Computed values

Within r2SCAN+rVV10, KNdS2 (R-3m, #166) (600 K) is found to have a lattice contribution to the thermal conductivity parallel to a of 2.5 W/mK, a κ_L along b of 2.5 W/mK and a κ_ph ∥ c of 1.2 W/mK.
Na2MoO4 (Fd-3m) was studied in B3LYP, where its calculated direct band gap equals 6.32 eV. When it is measured, the optical gap is 4.57 eV (absorption edge from [F(R)hv]^2 plot, UV-Vis diffuse reflectance).
Rb2MgCdF6 (Fm-3m) (+2% biaxial strain in the (001) plane) was studied in DFT (r2SCAN), where its E_strain equals 4.549 meV per atom and its avg. in-plane stress (+ = tension) equals 2.683 GPa.
FeNi3Se4 (P-43m, #215) was studied in DFT (r2SCAN) (remark: has imaginary modes), where its frequency of the most unstable phonon mode equals -136 cm⁻¹ and its upper limit of the phonon spectrum equals 293 cm⁻¹.
Within DFT (r2SCAN), Al3Co2Ni (P4/mmm, #123) is found to have an average QTAIM atomic volume of Co of 18.1 Å3, an average QTAIM atomic volume of Ni of 17.4 Å3 and an average QTAIM atomic volume of Al of 5.3 Å3.
Within DFT (r2SCAN), L12 Ir3Ta (Pm-3m, #221) is found to have a shear modulus of elasticity of 230 GPa and an E of 567 GPa.
NiAl2 (Fm-3m) was studied in DFT-LDA, where its c44 equals 55.37 GPa, its ν_H equals 0.307, its polycrystalline longitudinal elastic wave velocity v_l equals 6.890 km s⁻¹, its v_t (polycrystal) equals 3.637 km s⁻¹ and its θ_D from elastic constants equals 498.8 K.
Within r2SCAN+rVV10 with HSE06 band edges, Fm-3m NdS(100) deposited on R-3m RbLuSe2(11-20), coincidence cell 2 (remark: this method failed a lab check: a barrier's change between two metals on one substrate; 4f levels left out) is found to have an n-type Schottky barrier height of 0.283 eV and a p-type Schottky barrier height of 2.37 eV.
fluorite-type CoSi2 (Fm-3m, #225) was studied in DFT-LDA, where its compressional wave velocity v_p equals 7.72 km s⁻¹, its shear-wave speed equals 3.90 km s⁻¹ and its θ_Debye equals 561 K. When CoSi2 (Fm-3m) is measured, the Debye temperature is 510 K.
Y3CS2 (C2/m) was studied in DFT (r2SCAN), where its plasma energy ħω_p equals 4.06 eV, its √⟨v_F²⟩ equals 6.96 ×10⁵ m/s, its λ × ρ_0 equals 21.4 ×10⁻¹⁶ Ω m², its smallest intraband plasma frequency equals 3.49 eV, its ħω_p (max) equals 4.41 eV and its resistivity–mean free path product along the best axis equals 18.6 ×10⁻¹⁶ Ω m².
Within DFT (r2SCAN), Ca3Cu2Si4Zn2 (Immm, #71) is found to have an optical reflectivity R at 450 nm of 44 %, an optical reflectivity R at 550 nm of 47 %, an optical reflectivity R at 633 nm of 44 % and an optical reflectivity R at 650 nm of 43 %.
Within hybrid DFT (HSE06), MnCoTiSi2 (I-4m2) is found to have a calculated bandgap energy of 0.00 eV.
Within DFT (r2SCAN), Cr13V2 (P-1, #2) is found to have a D_calc of 6.65 g/cm^3.
InSc8Zr2 (C2/m, #12) was studied in DFT (r2SCAN), where its magnetization equals 0.095 T and its spin polarization at the Fermi level equals 3 %.
Within DFT (r2SCAN), Fe3Mn3O16P4 (P2_1, #4) is found to have a volume per atom of 11.8 Å³ per atom.
Within BEEF-vdW, AsClTe (P3m1, #156) is found to have an electron effective mass m* of 0.22 m0.
Within r2SCAN+rVV10 with HSE06 band edges, Pa-3 RuSe2(100)/Fm-3m NaBr(100) is found to have a valence-band edge of the film above that of the substrate of 1.79 eV and a conduction-band edge of the film above that of the substrate of -2.32 eV.
EuKNaO5Ta (P4/nmm, #129) (300 K) was studied in DFT (r2SCAN), where its Λ_median of heat-carrying phonons equals 35 nm, its median phonon group velocity (heat-carrying modes) equals 2.3 km s⁻¹ and its median lifetime of heat-carrying phonons equals 13 ps.
Fe2Ni4PdPt (P4/mmm, #123) was studied in DFT-LDA, where its D(E) averaged from about 0.2 eV below to about 0.2 eV above E_F equals 0.874 states/eV per atom, its spin polarization near E_F equals -59.36 %, its largest on-site spin moment equals 2.960 μ_B, its MCA energy (positive for easy-axis anisotropy) equals -0.015 meV per atom, its uniaxial magnetocrystalline anisotropy constant K_u (positive for easy axis) equals -0.212 MJ/m³ and its element-resolved orbital moment for the most magnetic element equals 0.078 μ_B.
Within DFT (r2SCAN), Zr4CoRu3 (P4/mmm) is found to have a nearest-neighbour bond length d(Zr–Co) of 2.80 Å and a nearest-neighbour bond length d(Zr–Ru) of 2.81 Å.
Within rVV10, H4SeTe3Tl4 (P1, #1) (remark: doubtful: it relaxed to a cell whose proportions differ from the given one's by over 8%) is found to have a volume per atom of 29.0 Å³ per atom.
Within r2SCAN+rVV10 shifted to the HSE06 gap, CaF12Nb2 (C2, #5) is found to have a zero-frequency electronic refractive index of 1.56, a high-frequency dielectric constant of 2.42, a n at 589 nm of 1.57, a birefringence Δn at long wavelengths of 0.020, a birefringence at a wavelength of 589 nm of 0.022 and an Abbe value of 57.
C12H12N6O8 (P2_1/c, #14) was studied in r2SCAN+rVV10, where its energy separation between the two highest valence bands equals 0.00 eV.
theta-Al2Cu (I4/mcm) was studied in DFT (r2SCAN), where its lattice constant a equals 5.992 Å, its length of lattice vector c equals 4.813 Å, its D_calc equals 4.517 g/cm^3, its mean nearest-neighbour distance equals 2.505 Å and its average distance from Al to its 15 nearest neighbors equals 2.911 Å. In experiments on it, a = 6.07, c = 4.87 Å (θ) and the density is 4.36 g/cm³ (θ).
MnF4 (P21/c) was studied in r2SCAN+U+rVV10, where its volume per atom equals 11.7 Å³ per atom.
Within DFT-LDA, MoS8Ta2W (Pmm2, #25) (remark: doubtful: it includes the strain energy of another functional's geometry) is found to have an E_f of -1.14 eV/atom.
Au2CoLa8 (C2/m, #12) was studied in DFT (r2SCAN), where its principal component of the electric field gradient at the cobalt site equals 0.66 ×10²¹ V/m², its Co NQCC (absolute value) equals 6.71 MHz and its highest nuclear quadrupole resonance frequency of cobalt equals 1.40 MHz.
Within DFT (r2SCAN), AsBaO6Ta (P312, #149) is found to have a mean net atomic charge of Ba from Bader analysis of 1.71 e, a mean net atomic charge of Ta from Bader analysis of 3.00 e, a mean net atomic charge of As from Bader analysis of 2.86 e and a mean net atomic charge of O from Bader analysis of -1.26 e.
Within DFT (r2SCAN), NPSr2Zn (P2_1/m, #11) is found to have a F_vib(50 K) of 38 meV per atom, a F_vib(100 K) of 35 meV per atom, a F_vib(200 K) of 18 meV per atom, a F_vib(298 K) of -10 meV per atom, a F_vib(600 K) of -134 meV per atom and a F_vib(1000 K) of -358 meV per atom.
Within DFT (PBEsol), Sc2SnTe (R3m, #160) is found to have a lowest Γ-point phonon frequency excluding acoustic modes (imaginary reported as negative) of 102.3 cm⁻¹, a phonon-limited in-plane resistivity ρ_ab at room temperature of 48.06 μΩ·cm, a c-axis electron-phonon resistivity at room temperature of 47.89 μΩ·cm, an EPC constant λ of 0.256 and an electron MFP at room temperature of 6.774 nm.
Within r2SCAN+U, the Mn2O8Sn3(31-1) surface (C2/m, #12) (outermost layer O, subsurface SnO2) is found to have a calculated energy gap at the surface of 1.19 eV.
Within r2SCAN with HSE06 band edges, As on Si's site in orthorhombic Ba2SiO4 (Pnma) is found to have a (+/-) charge transition level above the VBM of 4.08 eV, a (+/-) charge transition level below the CBM of 2.34 eV, a (-/3-) charge transition level above the VBM of 5.40 eV and a (-/3-) charge transition level below the CBM of 1.02 eV.